Simulation summary

r2SCAN+rVV10 run on alpha-GeTe [R3m], T = 300 K finished: lattice thermal conductivity (a) = 4.6 W/(m K), lattice thermal conductivity (b) = 4.6 W/(m K), lattice thermal conductivity (c) = 2.8 W/(m K) [measured: thermal conductivity 4.4 W/(m K), thermal conductivity 5.9 W/(m K)]
r²SCAN run on BeHg3S4 [I-42m] finished: bulk over shear modulus = 3.00, longitudinal sound speed = 3.76 km/s, transverse sound speed = 1.81 km/s, mean sound speed = 2.03 km/s, Debye temperature = 214 K, minimum lattice thermal conductivity = 0.52 W/(m K)
r²SCAN run on RhCrTi2 (001) [P4/mmm], top layer half a layer of Rh, then Ti finished: surface energy = 2.40 J/m²
HSE06 run on C18H8CuF4N2O4 [P-1] finished: calculated least direct gap = 3.79 eV
HSE06 run on BiFeO3 [R3m], Fe 2p3/2 core level finished: binding energy from the valence band top = 706.93 eV
PBEsol run on HgCaGe [Pnma] finished: density of states within about 0.4 eV of the Fermi level = 0.303 states/eV per atom, energy relative to the P63/mmc structure = -21.24 meV/atom
r²SCAN run on IrCuSiS4 [Imma] finished: vibrational free energy (50 K) = 51 meV/atom, vibrational free energy (100 K) = 49 meV/atom, vibrational free energy (200 K) = 38 meV/atom, vibrational free energy (298 K) = 19 meV/atom, vibrational free energy (600 K) = -80 meV/atom, vibrational free energy (1000 K) = -269 meV/atom
r²SCAN run on UBN [Cmcm] finished: interband ε2 (0.5 eV) = 33, interband ε2 (0.75 eV) = 33, interband ε2 (1 eV) = 31, interband ε2 (1.25 eV) = 26, interband ε2 (1.5 eV) = 21, interband ε2 (2 eV) = 19